First-principles data

r2SCAN+rVV10 with HSE06 band edges predicts that GdAlO<sub>3</sub>(001) covered by cubic CdSe(110) (remark: 4f levels left out) has a valence band step from GdAlO<sub>3</sub> to CdSe of 1.99 eV and a conduction band step from GdAlO<sub>3</sub> to CdSe of -3.46 eV.

r2SCAN+rVV10 with HSE06 band edges gives cubic GaN(100) covered by Te(10-10) a valence band step from GaN to Te of 1.80 eV and a conduction band step from GaN to Te of -0.79 eV.

r2SCAN+rVV10 with HSE06 band edges predicts that trigonal SiO<sub>2</sub>(10-10) covered by Sr<sub>3</sub>SiO<sub>5</sub>(110) has a valence band step from SiO<sub>2</sub> to Sr<sub>3</sub>SiO<sub>5</sub> of 3.52 eV and a conduction band step from SiO<sub>2</sub> to Sr<sub>3</sub>SiO<sub>5</sub> of 1.26 eV.

r2SCAN+rVV10 with HSE06 band edges gives Pnma NdGaO3(100) on Fm-3m CaF2(110) (remark: 4f levels left out) a valence band step from CaF<sub>2</sub> to NdGaO<sub>3</sub> of 2.32 eV and a conduction band step from CaF<sub>2</sub> to NdGaO<sub>3</sub> of -1.50 eV.

r2SCAN+rVV10 with HSE06 band edges gives cubic ZnS(110) covered by PbS(100) a valence band step from ZnS to PbS of 1.69 eV.

r2SCAN+rVV10 with HSE06 band edges gives MoSe<sub>2</sub>(0001) covered by LiAlGe(110) a valence band step from MoSe<sub>2</sub> to LiAlGe of 1.06 eV and a conduction band step from MoSe<sub>2</sub> to LiAlGe of -0.0129 eV.

r2SCAN+rVV10 with HSE06 band edges gives hexagonal BN(0001) covered by CuGaO<sub>2</sub>(01-12) a valence band step from BN to CuGaO<sub>2</sub> of 1.08 eV and a conduction band step from BN to CuGaO<sub>2</sub> of -2.00 eV.

r2SCAN+rVV10 with HSE06 band edges gives Fm-3m SrF2(110) on Pm-3m SrZrO3(110) a valence band step from SrZrO<sub>3</sub> to SrF<sub>2</sub> of -2.50 eV and a conduction band step from SrZrO<sub>3</sub> to SrF<sub>2</sub> of 1.72 eV.

r2SCAN+rVV10 with HSE06 band edges predicts that Bi<sub>2</sub>O<sub>2</sub>Se(112) covered by NaCl(100), fit 2 has a valence band step from Bi<sub>2</sub>O<sub>2</sub>Se to NaCl of -2.02 eV and a conduction band step from Bi<sub>2</sub>O<sub>2</sub>Se to NaCl of 3.72 eV.

r2SCAN+rVV10 with HSE06 band edges gives P21/c Ag2SiS3(10-1) on R-3m Al4C3(0001) a valence band step from Al<sub>4</sub>C<sub>3</sub> to Ag<sub>2</sub>SiS<sub>3</sub> of -1.67 eV and a conduction band step from Al<sub>4</sub>C<sub>3</sub> to Ag<sub>2</sub>SiS<sub>3</sub> of -1.31 eV.

r2SCAN+rVV10 with HSE06 band edges predicts that AlInP<sub>2</sub>(001) [zincblende (100)] covered by La<sub>2</sub>Si<sub>2</sub>O<sub>7</sub>(001), fit 3 has a valence band step from AlInP<sub>2</sub> to La<sub>2</sub>Si<sub>2</sub>O<sub>7</sub> of -2.51 eV and a conduction band step from AlInP<sub>2</sub> to La<sub>2</sub>Si<sub>2</sub>O<sub>7</sub> of 2.25 eV.

r2SCAN+rVV10 with HSE06 band edges gives Tl<sub>2</sub>O(0001) covered by SnS<sub>2</sub>(0001) a valence band step from Tl<sub>2</sub>O to SnS<sub>2</sub> of -1.65 eV and a conduction band step from Tl<sub>2</sub>O to SnS<sub>2</sub> of -0.33 eV.

r2SCAN+rVV10 with HSE06 band edges predicts that KHoS<sub>2</sub>(0001) covered by Bi<sub>2</sub>O<sub>2</sub>S(021) (remark: 4f levels left out) has a valence band step from KHoS<sub>2</sub> to Bi<sub>2</sub>O<sub>2</sub>S of -0.723 eV and a conduction band step from KHoS<sub>2</sub> to Bi<sub>2</sub>O<sub>2</sub>S of -2.57 eV.

r2SCAN+rVV10 with HSE06 band edges predicts that LaP(100) covered by Ca<sub>3</sub>SnO(100) has a valence band step from LaP to Ca<sub>3</sub>SnO of 1.21 eV and a conduction band step from LaP to Ca<sub>3</sub>SnO of 1.37 eV.

r2SCAN+rVV10 with HSE06 band edges gives Pnnm FeAs2(101) on P4/nmm BaHfN2(001) a valence band step from BaHfN<sub>2</sub> to FeAs<sub>2</sub> of 1.70 eV and a conduction band step from BaHfN<sub>2</sub> to FeAs<sub>2</sub> of 0.88 eV.

r2SCAN+rVV10 with HSE06 band edges gives monoclinic HfZrO<sub>4</sub>(001) [ferroelectric hafnia (100)] covered by RbI(100) a valence band step from HfZrO<sub>4</sub> to RbI of 1.40 eV and a conduction band step from HfZrO<sub>4</sub> to RbI of 0.28 eV.

r2SCAN+rVV10 predicts that AlInAs<sub>2</sub>(100) [zincblende (110)] covered by AlAs(110), fit 3 (remark: this method missed its lab check) has a valence band step from AlInAs<sub>2</sub> to AlAs of -0.43 eV and a conduction band step from AlInAs<sub>2</sub> to AlAs of 0.11 eV.

r2SCAN+rVV10 with HSE06 band edges predicts that F-43m TaRuSb(110) on I-42d ZnSnSb2(110) has a valence band step from ZnSnSb<sub>2</sub> to TaRuSb of -0.24 eV and a conduction band step from ZnSnSb<sub>2</sub> to TaRuSb of 0.65 eV.

r2SCAN+rVV10 with HSE06 band edges predicts that HgCdTe<sub>2</sub>(112) [zincblende (110)] covered by BaCu<sub>2</sub>Se<sub>2</sub>(001) has a valence band step from HgCdTe<sub>2</sub> to BaCu<sub>2</sub>Se<sub>2</sub> of 0.445 eV and a conduction band step from HgCdTe<sub>2</sub> to BaCu<sub>2</sub>Se<sub>2</sub> of 1.70 eV.

r2SCAN+rVV10 with HSE06 band edges gives BAs(100) covered by RuSi(100), fit 2 a valence band step from BAs to RuSi of -0.0873 eV and a conduction band step from BAs to RuSi of -1.15 eV.

r2SCAN+rVV10 with HSE06 band edges predicts that SrF<sub>2</sub>(111) covered by KPrO<sub>2</sub>(0001) (remark: 4f levels left out) has a valence band step from SrF<sub>2</sub> to KPrO<sub>2</sub> of 7.01 eV and a conduction band step from SrF<sub>2</sub> to KPrO<sub>2</sub> of 2.97 eV.

r2SCAN+rVV10 with HSE06 band edges gives Ta<sub>3</sub>N<sub>5</sub>(110) covered by AgAuF<sub>4</sub>(100) a valence band step from Ta<sub>3</sub>N<sub>5</sub> to AgAuF<sub>4</sub> of -0.63 eV and a conduction band step from Ta<sub>3</sub>N<sub>5</sub> to AgAuF<sub>4</sub> of -0.57 eV.

r2SCAN+rVV10 with HSE06 band edges predicts that CdTe(110) covered by CaSc<sub>2</sub>O<sub>4</sub>(001) has a valence band step from CdTe to CaSc<sub>2</sub>O<sub>4</sub> of -1.91 eV and a conduction band step from CdTe to CaSc<sub>2</sub>O<sub>4</sub> of 2.00 eV.

r2SCAN+rVV10 with HSE06 band edges predicts that Pna21 ZnGeN2(010) on P-4m2 InGaP2(112) [zincblende (110)] has a valence band step from InGaP<sub>2</sub> to ZnGeN<sub>2</sub> of -1.31 eV and a conduction band step from InGaP<sub>2</sub> to ZnGeN<sub>2</sub> of 0.17 eV.